First-principles data

With DFT-r2SCAN, we obtain for CaZn3Ga2 (Immm) a mean Bader atomic volume of calcium of 13.5 Å3, a mean Bader atomic volume of zinc of 18.2 Å3 and a mean Bader atomic volume of gallium of 20.8 Å3. Calculations on a-Ga<sub>0.52</sub>In<sub>0.35</sub>W<sub>0.13</sub>O<sub>1.7</sub> with DFT-r2SCAN (remark: a learned potential made the glass) yield a static dielectric constant of 14.472. With r²SCAN+rVV10, we obtain for the MgCu2-type ScNi<sub>2</sub> (111)/hexagonal BeO (11-20) interface (remark: this method failed a lab check: work of separation) an interfacial work of separation of 1.14 J/m2. With DFT-r2SCAN, we obtain for NbNi<sub>5</sub>Pt<sub>2</sub> (Pbam, orthorhombic) a magnetic moment at the Nb site of -0.09 μ_B and a magnetic moment at the Pt site of 0.11 μ_B. With DFT-PBEsol, we obtain for a (101) surface slab of ScSeZr (about 10 Å thick (on the ordered crystal's own axes), with Ga for the outermost Sc) a work function φ of 4.09 eV. With DFT-r2SCAN, we obtain for Cr<sub>3</sub>Mn<sub>4</sub>Ru (Pmmm, orthorhombic) (remark: doubtful: the cell is unstable against strain in DFT) a G<sub>VRH</sub> of 81.09 GPa, a modulus of elasticity (Hill average) of 193.9 GPa, a Hill-averaged Poisson ratio of 0.196, a polycrystalline P-wave velocity of 5.478 km/s, a v<sub>t</sub> (polycrystal) of 3.369 km/s and an elastic-constant Debye temperature T<sub>D</sub> of 460.9 K. With r²SCAN+rVV10, we obtain for BF<sub>4</sub>Hg<sub>3</sub>I<sub>2</sub>O<sub>2</sub> (P2<sub>1</sub>/c, monoclinic) a bulk modulus B<sub>0</sub> of 21 GPa. Calculations on La2ScIr4As3 (P-4m2) with DFT-r2SCAN yield a bandgap calculated with spin–orbit coupling (SOC) of 0.00 eV. With DFT-PBEsol, we obtain for PdBaGeSi₂ (I4mm) (remark: without LO-TO splitting) an ω<sub>max</sub>(Γ) of 294 cm-1. With DFT-r2SCAN, we obtain for Tl3Cr2PaS6 (C2/m) a DOS at E<sub>F</sub> with SOC of 0.34 per eV per atom. Calculations on Ba<sub>2</sub>Cs<sub>3</sub>NpO<sub>6</sub> (C2/m, monoclinic) with DFT-r2SCAN yield an energy above hull (E<sub>hull</sub>) of 0.0 meV per atom, a cohesive energy of 4.85 eV/atom and a calculated density of 6.39 g cm⁻³. Calculations on CsSnBi (P63mc) with r²SCAN shifted to the HSE06 gap+SOC yield a computed absorption onset relative to the band gap of 0.10 eV, an absorption threshold for vertical transitions at α = 10 μm⁻¹ of 1.20 eV, an α<sub>direct</sub> at λ = 589 nm of 39 per μm and an ideal solar cell efficiency for a 0.5 μm thick absorber with direct absorption only of 0.6 %. With DFT-r2SCAN, we obtain for Mg8RuIr2 (Immm) a DOS at E<sub>F</sub> with SOC of 0.34 per eV per atom and a cohesive energy per atom with spin-orbit coupling (SOC) of 3.17 eV/atom. Calculations on Au8In3Ge2 (C2/m) with DFT-r2SCAN yield an ε<sub>2</sub> at 3 eV excluding the intraband (Drude) term of 8.1 and an ε<sub>2</sub> at 5 eV excluding the intraband (Drude) term of 5.0. Calculations on the (201) surface of CSe<sub>2</sub> (Cmce, orthorhombic) with r²SCAN+rVV10 yield a surface formation energy of 0.12 J/m2. Calculations on negative charge carriers (e⁻) in BaNb<sub>2</sub>O<sub>6</sub> (Pbam, orthorhombic) with r²SCAN+SOC yield a thermoelectric power at 600 K and a carrier density of 1e+18 cm⁻³ of -679 uV/K, a thermoelectric power at 600 K and a carrier density of 1e+19 cm⁻³ of -481 uV/K, a thermoelectric power at 600 K and a carrier density of 1e+20 cm⁻³ of -289 uV/K and a thermoelectric power at 600 K and a carrier density of 1e+21 cm⁻³ of -132 uV/K. Calculations on Ag<sub>2</sub>Cs<sub>2</sub>S<sub>4</sub>Th (C2/m, monoclinic) with r²SCAN+D4 (remark: doubtful) yield a directionally averaged hole effective mass (harmonic mean) of 1.036 m_e. Calculations on La3Co4Zn2 (C2/m) with DFT-r2SCAN yield an elastic stiffness C11 of 81.3 GPa, an elastic stiffness C12 of 47.1 GPa, an elastic stiffness C13 of 58.0 GPa, an elastic stiffness C22 of 113 GPa, an elastic stiffness C23 of 60.3 GPa and an elastic stiffness C33 of 124 GPa. With DFT-HSE06, we obtain for C<sub>2</sub>CuNaO<sub>6</sub> (R-3, rhombohedral) a computed smallest valence-to-conduction band separation at the same k-point of 2.16 eV. Calculations on AgTe<sub>2</sub>Y (P-42<sub>1</sub>m, tetragonal) with r²SCAN+rVV10 and r²SCAN yield a wavenumber of the most intense Raman band of 149 cm-1, a percent of the area under the Raman spectrum due to the strongest band of 44, a Raman scattering efficiency of the most intense mode of 2300 ×10⁻⁹ per cm per sr, a sum of the scattering efficiencies of all Raman lines of 5100 ×10⁻⁹ per cm per sr and a mean optical dielectric constant of 9.74. Calculations on La<sub>4</sub>Sb<sub>2</sub>Si (I-42d, tetragonal) with r²SCAN+rVV10 yield an average volume per atom of 31.2 Å³ per atom. Calculations on Ba3Pd4Zn7 (C2/m) with DFT-r2SCAN yield an electronic DOS at the Fermi energy of 0.42 per eV per atom. Calculations on B<sub>4</sub>CaMn (Pbam, orthorhombic) with DFT-r2SCAN yield a maximum local spin magnetic moment μ<sub>spin</sub> within a sphere of 2.09 μ_B and a total energy of the lowest non-AM ordering minus that of the lowest AM ordering of -59 meV per magnetic atom. With r²SCAN+U, we obtain for CoH<sub>6</sub>K<sub>2</sub>O<sub>6</sub> (R-3, rhombohedral) a magnetic moment per atom of 0.00 μB/atom. Calculations on FeGa<sub>12</sub>Mn (Pm, monoclinic) with DFT-r2SCAN yield a cohesive energy of 2.98 eV/atom and a calculated density of 6.57 g cm⁻³. Calculations on La2Co2In (Pbam) with DFT-r2SCAN yield an average volume per atom of 23.6 Å³ per atom. With r²SCAN+SOC, we obtain for Al<sub>5</sub>Sb<sub>3</sub>Te<sub>3</sub> (Pmm2, orthorhombic) (remark: The undoped crystal's own electrons and holes change the coefficient by 10 μV/K or more up to 10¹⁸ per cm³ at 900 K, and the second set's often at heavier doping and lower temperature too. Those values hang on the gap, and on giving electrons and holes the same relaxation time. r2SCAN usually makes a gap too narrow. HSE06 gives these bands a gap of 1.43 eV) a S<sub>undoped</sub>(600 K) of -366 uV/K and a S<sub>undoped</sub>(900 K) of -303 uV/K. Calculations on InS<sub>6</sub>Sb<sub>3</sub> (Cmc2<sub>1</sub>, orthorhombic) with r²SCAN+rVV10 yield an average In Bader charge of 1.34 e, an average Sb Bader charge of 1.31 e and an average S Bader charge of -0.88 e. With r²SCAN+rVV10, we obtain for the hexagonal WS<sub>2</sub> (0001)/rhombohedral CaCN<sub>2</sub> (11-20) interface an interfacial work of separation of 0.37 J/m2, a shortest film–substrate distance of 2.96 Å and an interfacial dipole energy of 0.10 eV. With DFT-r2SCAN, we obtain for Fe<sub>0.71</sub>Ta<sub>0.17</sub>B<sub>0.12</sub> metallic glass (remark: a learned potential made the glass) a mass density (ρ) of 9.82 g cm⁻³. Calculations on LiCaMgPTe (P3m1) with DFT-r2SCAN yield a rigidity modulus of 34 GPa and a Young's modulus E of 82 GPa. With DFT-r2SCAN, we obtain for Sc5Cu4In (P4/mmm) an average Sc Bader charge of 1.47 e, an average Cu Bader charge of -1.53 e and an average In Bader charge of -1.25 e.